Formula  Symmetry  Case  Theory  Remark  Result
AgFeSc$_4$  C2/c, No. 15  -  r²SCAN  -  ⟨V$_{Bader}$⟩(Sc) 15.2 Å3; ⟨V$_{Bader}$⟩(Fe) 27.4 Å3; ⟨V$_{Bader}$⟩(Ag) 37.5 Å3
CuNiS2  Pmn21  -  r²SCAN  -  plasma energy 2.47 eV; rms band velocity at the Fermi level 3.06 ×10⁵ m/s; bulk resistivity × electron mean free path 25.5 ×10⁻¹⁶ Ω m²; smallest intraband plasma frequency 1.66 eV; highest plasma frequency ω$_p$ in any direction 3.43 eV; ρ × λ (best axis) 13.4 ×10⁻¹⁶ Ω m²
Ca$_2$Ni$_3$Pt  R-3m, No. 166  -  HSE06  -  computed VBM–CBM gap 0.00 eV
Ta(110)/Hf-terminated SrHfO$_3$(010)  -  -  r2SCAN+rVV10  -  metal–substrate distance 2.23 Å
Fe$_2$SiTa  Fm-3m, No. 225  -  r²SCAN  -  incompressibility 222 GPa
FeGe$_2$MgO$_6$  P2$_1$/c, No. 14  -  HSE06  -  max abs(m) in Fe atomic spheres 3.44 μ_B
Ca2CoCuN2  Pmmm  neutral Cu-on-Ca antisite, 24-atom cell, from the pure elements  r2SCAN+rVV10  doubtful: it includes the strain energy of another functional's geometry  defect formation enthalpy ΔH$_f$ 4.08 eV
Br$_8$Cs$_3$Cu$_2$Mn  P-3m1, No. 164  -  r2SCAN+U+rVV10  -  Mn NQCC (absolute value) 4.20 MHz; maximum manganese nuclear quadrupole resonance (NQR) frequency 1.26 MHz
Hg$_4$Se$_2$Te$_3$Zn  I-4m2, No. 119  under biaxial strain of -1% in the (001) plane  Stillinger-Weber (force field)  -  strain energy E$_s$ 1.085 meV per atom; avg. in-plane stress (+ = tension) -0.568 GPa
Ca4Se3S  P2/c  at 600 K  r2SCAN+rVV10  -  lattice thermal conductivity 4.5 W/mK; monoisotopic lattice thermal conductivity 4.5 W/mK; lattice thermal conductivity κ$_L$ for 100 nm grains 3.1 W/mK; phonon thermal diffusivity 2.7 mm²/s; ρc_v 1.63 MJ/(m³ K); heat-capacity-weighted mean anharmonic linewidth relative to frequency (%) 2.2
grattarolaite (Fe$_3$O$_7$P)  -  -  r2SCAN + spin-orbit coupling  -  magnetic anisotropy energy density -0.16 MJ/m³; anisotropy energy E$_{ani}$ -0.042 meV per magnetic atom
LaMnN$_4$Zr$_2$  Cmcm, No. 63  -  r²SCAN  -  V$_{zz}$ at the La nucleus -9.56 ×10²¹ V/m²; La quadrupolar asymmetry parameter η$_Q$ 0.64; La NQCC (absolute value) 47.6 MHz; maximum lanthanum nuclear quadrupole resonance (NQR) frequency 9.76 MHz; V$_{zz}$ at the Mn nucleus -1.56 ×10²¹ V/m²; Mn quadrupolar asymmetry parameter η$_Q$ 0.38